Be4SeS3 (space group #215) by PBEsol -> density ρ 2.955 g/cm³, mean nearest-neighbor separation 2.119 Å, length of lattice vector a 4.914 Å, average distance d_avg from Se to the 4 nearest atoms 2.187 Å, average distance d_avg from S to the 4 nearest atoms 2.109 Å
Na2WTcO6 (space group #2) by r²SCAN+U -> density ρ 6.24 g/cm³, E_hull (compound itself excluded from the hull) 17 meV per atom
MnCrCl4 (space group #18) by r²SCAN+U -> density ρ 3.02 g/cm³, E_hull (compound itself excluded from the hull) 23 meV per atom
BaPdBi2 (space group #129) by r²SCAN+rVV10 -> density ρ 8.78 g/cm³, E_hull (compound itself excluded from the hull) 91 meV per atom, cohesive energy 3.61 eV per atom, electronic DOS g(EF) 0.63 per eV per atom
MgB (space group P63/mmc) by r2SCAN -> density ρ 2.31 g/cm³, E_hull (compound itself excluded from the hull) 11 meV per atom, cohesive energy 4.08 eV per atom, electronic DOS g(EF) 0.23 per eV per atom
MnAlN2 (space group I-42d) by r2SCAN -> density ρ 4.18 g/cm³, E_hull (compound itself excluded from the hull) 191 meV per atom, cohesive energy 5.02 eV per atom
BaVCl3 (space group #11) by r²SCAN+U+rVV10 -> density ρ 3.89 g/cm³, E_hull (compound itself excluded from the hull) 321 meV per atom
cubic rhenium trioxide by PBE -> density ρ 7.23 g/cm³, E_hull (compound itself excluded from the hull) -130 meV per atom, cohesive energy 5.98 eV per atom, electronic DOS g(EF) 0.22 per eV per atom; vs measured: density 7.38 g/cm³ (D0_9)
B1 cesium chloride by r²SCAN+rVV10 -> density ρ 3.37 g/cm³, E_hull (compound itself excluded from the hull) 39 meV per atom, cohesive energy 3.35 eV per atom; vs measured: density 3.23 g/cm³ (halite type, high-temperature phase); CsCl (Pm-3m): cohesive energy 151.3 kcal/mol
GdTa3O9 (space group P321) by PBE -> density ρ 7.79 g/cm³, E_hull (compound itself excluded from the hull) 48 meV per atom, cohesive energy 7.30 eV per atom
PtBe2 (space group #227) by PBE -> density ρ 11.47 g/cm³, E_hull (compound itself excluded from the hull) 140 meV per atom, cohesive energy 4.79 eV per atom, electronic DOS g(EF) 0.49 per eV per atom
AgFe2OF5 (space group #44) by r²SCAN+U -> density ρ 4.72 g/cm³, E_hull (compound itself excluded from the hull) 29 meV per atom
LaNiAl (space group #189) by r2SCAN -> density ρ 6.20 g/cm³, E_hull (compound itself excluded from the hull) 35 meV per atom, cohesive energy 4.55 eV per atom, electronic DOS g(EF) 0.78 per eV per atom
Ba2SrMoO6 (space group #14) by r2SCAN -> density ρ 5.83 g/cm³, cohesive energy 5.72 eV per atom
SrMg4Ga (space group #63) by r2SCAN -> density ρ 2.81 g/cm³, E_hull (compound itself excluded from the hull) 9 meV per atom, cohesive energy 2.10 eV per atom, electronic DOS g(EF) 0.33 per eV per atom
OsIrAl2 (space group Fm-3m) by r2SCAN -> density ρ 13.52 g/cm³, E_hull (compound itself excluded from the hull) 2 meV per atom, cohesive energy 6.39 eV per atom, electronic DOS g(EF) 0.40 per eV per atom
GaV2O4 (space group #109) by r²SCAN+U -> density ρ 5.33 g/cm³, E_hull (compound itself excluded from the hull) -61 meV per atom
LuOI (lutetium oxyiodide) (space group #129) by r2SCAN -> density ρ 7.46 g/cm³, E_hull (compound itself excluded from the hull) 8 meV per atom, cohesive energy 5.72 eV per atom
CsAgHgTe2 (space group I-4m2) by r²SCAN+rVV10 -> density ρ 7.00 g/cm³, E_hull (compound itself excluded from the hull) 7 meV per atom, cohesive energy 2.50 eV per atom
HgIn2Se4 (mercury indium selenide) (space group #121) by r2SCAN -> density ρ 6.08 g/cm³, E_hull (compound itself excluded from the hull) -27 meV per atom, cohesive energy 2.79 eV per atom; vs measured: HgIn2Se4 (tetragonal, I-4): density 6.331 g/cm³ (from X-ray lattice parameters)
Cu3VSe4 (copper vanadium selenide) (space group #215) by PBE -> density ρ 5.16 g/cm³, E_hull (compound itself excluded from the hull) -142 meV per atom, cohesive energy 3.80 eV per atom
LiCdSb (space group #216) by r2SCAN -> density ρ 6.06 g/cm³, cohesive energy 1.99 eV per atom, electronic DOS g(EF) 0.472 per eV per atom
LuUO4 (space group I41/amd) by r2SCAN -> density ρ 10.66 g/cm³, E_hull (compound itself excluded from the hull) 37 meV per atom, cohesive energy 7.26 eV per atom
MnCrO3(OH) (space group Pc) by r²SCAN+U -> density ρ 4.84 g/cm³, E_hull (compound itself excluded from the hull) 7 meV per atom